| Compound | Space group | Method | Result |
|---|---|---|---|
| F8Li6Zn | Fm-3m, No. 225 | r2SCAN shifted to the HSE06 gap | long-wavelength index of refraction 1.40; high-frequency dielectric constant ε∞ 1.97; 589 nm refractive index 1.41; Abbe number 120; direct absorption onset at α = 1 μm⁻¹ 9.96 eV; calculated onset–gap separation (E_onset − E_gap) 1.28 eV |
| gamma-K5Mo4O16Yb | - | r2SCAN shifted to the HSE06 gap | long-wavelength index of refraction 1.71; high-frequency dielectric constant ε∞ 2.94; 589 nm refractive index 1.73; long-wavelength refractive-index anisotropy 0.032; Δn at 589 nm 0.033; Abbe number 61 |
| Ba2NpO6Ta | C2/m, No. 12 | r2SCAN shifted to the HSE06 gap | long-wavelength index of refraction 2.32; high-frequency dielectric constant ε∞ 5.40; 589 nm refractive index 2.38; long-wavelength refractive-index anisotropy 0.196; Δn at 589 nm 0.823; direct absorption onset at α = 1 μm⁻¹ 1.71 eV |
| FeN3PuSr | P2_1/m, No. 11 | r2SCAN shifted to the HSE06 gap | long-wavelength index of refraction 2.88; high-frequency dielectric constant ε∞ 8.29; 589 nm refractive index 3.81; long-wavelength refractive-index anisotropy 0.883; Δn at 589 nm 2.130; direct absorption onset at α = 1 μm⁻¹ 2.05 eV |
| Cd2MgTe3 | Cc, No. 9 | r2SCAN+rVV10 shifted to the HSE06 gap | long-wavelength index of refraction 2.53; high-frequency dielectric constant ε∞ 6.38; 589 nm refractive index 2.84; long-wavelength refractive-index anisotropy 0.003; Δn at 589 nm 0.008; direct absorption onset at α = 1 μm⁻¹ 2.18 eV |
| Br2F4GeRb2 | I4/mmm, No. 139 | r2SCAN+rVV10 shifted to the HSE06 gap | long-wavelength index of refraction 1.56; high-frequency dielectric constant ε∞ 2.43; 589 nm refractive index 1.58; long-wavelength refractive-index anisotropy 0.101; Δn at 589 nm 0.113; Abbe number 47 |
| FeInLa3S7 | P6_3, No. 173 | r2SCAN shifted to the HSE06 gap | long-wavelength index of refraction 2.36; high-frequency dielectric constant ε∞ 5.59; 589 nm refractive index 2.45; long-wavelength refractive-index anisotropy 0.021; Δn at 589 nm 0.034; Abbe number 20 |
| Bi5Cu2Rb3S10 | Pnnm, No. 58 | r2SCAN+rVV10 shifted to the HSE06 gap | long-wavelength index of refraction 2.86; high-frequency dielectric constant ε∞ 8.18; 589 nm refractive index 3.23; long-wavelength refractive-index anisotropy 0.160; Δn at 589 nm 0.267; direct absorption onset at α = 1 μm⁻¹ 1.56 eV |
| BiPuSe4Tl2 | P2/m, No. 10 | r2SCAN+rVV10 shifted to the HSE06 gap | long-wavelength index of refraction 3.28; high-frequency dielectric constant ε∞ 10.8; 589 nm refractive index 4.09; long-wavelength refractive-index anisotropy 0.100; Δn at 589 nm 0.134; direct absorption onset at α = 1 μm⁻¹ 1.63 eV |
| MnIn2GaO6 | P1 | r2SCAN+U shifted to the HSE06 gap | long-wavelength index of refraction 2.08; high-frequency dielectric constant ε∞ 4.32; 589 nm refractive index 2.15; long-wavelength refractive-index anisotropy 0.152; Δn at 589 nm 0.172; Abbe number 16 |
| Ba2Cr2F11Rb | I4/mmm, No. 139 | r2SCAN+U shifted to the HSE06 gap | long-wavelength index of refraction 1.49; high-frequency dielectric constant ε∞ 2.22; 589 nm refractive index 1.50; long-wavelength refractive-index anisotropy 0.006; Δn at 589 nm 0.006; Abbe number 79 |
| C7H15B10N | P-1, No. 2 | r2SCAN+rVV10 shifted to the HSE06 gap | long-wavelength index of refraction 1.79; high-frequency dielectric constant ε∞ 3.20; 589 nm refractive index 1.82; long-wavelength refractive-index anisotropy 0.177; Δn at 589 nm 0.196; Abbe number 38 |
| NaCaBiCl6 | P-31c | r2SCAN shifted to the HSE06 gap + spin-orbit coupling | long-wavelength index of refraction 1.88; high-frequency dielectric constant ε∞ 3.54; 589 nm refractive index 1.95; long-wavelength refractive-index anisotropy 0.043; Δn at 589 nm 0.048; Abbe number 17 |
| Mo2Se6W | P3m1, No. 156 | r2SCAN shifted to the HSE06 gap + spin-orbit coupling | long-wavelength index of refraction 3.49; high-frequency dielectric constant ε∞ 12.2; 589 nm refractive index 4.23; long-wavelength refractive-index anisotropy 0.759; Δn at 589 nm 1.399; direct absorption onset at α = 1 μm⁻¹ 1.70 eV |
| O24P6Sb2Ti3V | R3, No. 146 | r2SCAN+U shifted to the HSE06 gap | long-wavelength index of refraction 2.02; high-frequency dielectric constant ε∞ 4.10; 589 nm refractive index 1.69; long-wavelength refractive-index anisotropy 0.124; Δn at 589 nm 0.200; direct absorption onset at α = 1 μm⁻¹ 0.98 eV |
| BiLaO2Se | P2_1/m, No. 11 | r2SCAN shifted to the HSE06 gap | long-wavelength index of refraction 2.51; high-frequency dielectric constant ε∞ 6.32; 589 nm refractive index 2.68; long-wavelength refractive-index anisotropy 0.104; Δn at 589 nm 0.117; Abbe number 12 |
| C16H14CoN8 | P2_1/c, No. 14 | r2SCAN+rVV10 shifted to the HSE06 gap | long-wavelength index of refraction 1.68; high-frequency dielectric constant ε∞ 2.82; 589 nm refractive index 1.70; long-wavelength refractive-index anisotropy 0.086; Δn at 589 nm 0.092; Abbe number 40 |
| BrF2LiPb | Cmcm, No. 63 | r2SCAN shifted to the HSE06 gap | long-wavelength index of refraction 1.91; high-frequency dielectric constant ε∞ 3.63; 589 nm refractive index 1.96; long-wavelength refractive-index anisotropy 0.086; Δn at 589 nm 0.102; Abbe number 24 |
| Mg2O14Sb3Y3 | R-3m, No. 166 | r2SCAN shifted to the HSE06 gap | long-wavelength index of refraction 1.89; high-frequency dielectric constant ε∞ 3.56; 589 nm refractive index 1.92; long-wavelength refractive-index anisotropy 0.014; Δn at 589 nm 0.015; Abbe number 45 |
| LiSe3TlU | Cmcm, No. 63 | r2SCAN+rVV10 shifted to the HSE06 gap | long-wavelength index of refraction 2.55; high-frequency dielectric constant ε∞ 6.50; 589 nm refractive index 2.79; long-wavelength refractive-index anisotropy 0.165; Δn at 589 nm 0.233; direct absorption onset at α = 1 μm⁻¹ 2.27 eV |
| ClGdH2S2 | P2_1/m, No. 11 | r2SCAN+rVV10 shifted to the HSE06 gap | long-wavelength index of refraction 2.12; high-frequency dielectric constant ε∞ 4.50; 589 nm refractive index 2.19; long-wavelength refractive-index anisotropy 0.015; Δn at 589 nm 0.026; Abbe number 22 |
| K3Po3SeTa | R3m, No. 160 | r2SCAN shifted to the HSE06 gap + spin-orbit coupling | long-wavelength index of refraction 2.51; high-frequency dielectric constant ε∞ 6.30; 589 nm refractive index 2.74; long-wavelength refractive-index anisotropy 0.220; Δn at 589 nm 0.120; direct absorption onset at α = 1 μm⁻¹ 1.26 eV |
| I6Li2Se | R-3, No. 148 | r2SCAN shifted to the HSE06 gap + spin-orbit coupling | long-wavelength index of refraction 2.90; high-frequency dielectric constant ε∞ 8.41; 589 nm refractive index 4.19; long-wavelength refractive-index anisotropy 0.028; Δn at 589 nm 0.157; direct absorption onset at α = 1 μm⁻¹ 2.09 eV |
| CdCl6Pa | R-3, No. 148 | r2SCAN+rVV10 shifted to the HSE06 gap | long-wavelength index of refraction 1.81; high-frequency dielectric constant ε∞ 3.27; 589 nm refractive index 1.84; long-wavelength refractive-index anisotropy 0.002; Δn at 589 nm 0.002; Abbe number 39 |
| BiSBr | Pnma | r2SCAN+rVV10 shifted to the HSE06 gap | long-wavelength index of refraction 2.72; high-frequency dielectric constant ε∞ 7.38; 589 nm refractive index 2.97; long-wavelength refractive-index anisotropy 0.101; Δn at 589 nm 0.107; direct absorption onset at α = 1 μm⁻¹ 2.73 eV |
| RbK3Cu2As2 | Pm | r2SCAN+rVV10 shifted to the HSE06 gap | long-wavelength index of refraction 2.47; high-frequency dielectric constant ε∞ 6.09; 589 nm refractive index 2.94; long-wavelength refractive-index anisotropy 0.375; Δn at 589 nm 0.776; direct absorption onset at α = 1 μm⁻¹ 2.20 eV |
| PbCu2(SeO3)2Br2 | Cmcm | r2SCAN shifted to the HSE06 gap | long-wavelength index of refraction 2.07; high-frequency dielectric constant ε∞ 4.26; 589 nm refractive index 2.15; long-wavelength refractive-index anisotropy 0.273; Δn at 589 nm 0.338; Abbe number 15 |
| CaFe4O16P4 | P1, No. 1 | r2SCAN+U shifted to the HSE06 gap | long-wavelength index of refraction 1.64; high-frequency dielectric constant ε∞ 2.71; 589 nm refractive index 1.67; long-wavelength refractive-index anisotropy 0.023; Δn at 589 nm 0.042; direct absorption onset at α = 1 μm⁻¹ 2.06 eV |
| Cl6CrSr2 | P2_1/c, No. 14 | r2SCAN+U+rVV10 shifted to the HSE06 gap | long-wavelength index of refraction 1.74; high-frequency dielectric constant ε∞ 3.04; 589 nm refractive index 1.77; long-wavelength refractive-index anisotropy 0.019; Δn at 589 nm 0.021; Abbe number 46 |
| pyrochlore Bi2O7Sn2 | - | r2SCAN shifted to the HSE06 gap | long-wavelength index of refraction 2.25; high-frequency dielectric constant ε∞ 5.07; 589 nm refractive index 2.33; Abbe number 22; direct absorption onset at α = 1 μm⁻¹ 4.31 eV; calculated onset–gap separation (E_onset − E_gap) 0.49 eV |
| CsIN | C2/m, No. 12 | r2SCAN+rVV10 shifted to the HSE06 gap | long-wavelength index of refraction 1.60; high-frequency dielectric constant ε∞ 2.55; 589 nm refractive index 1.62; long-wavelength refractive-index anisotropy 0.058; Δn at 589 nm 0.060; Abbe number 32 |
| CH8CuN2O5P2 | C2/c, No. 15 | r2SCAN+rVV10 shifted to the HSE06 gap | long-wavelength index of refraction 1.63; high-frequency dielectric constant ε∞ 2.65; 589 nm refractive index 1.64; long-wavelength refractive-index anisotropy 0.054; Δn at 589 nm 0.057; Abbe number 59 |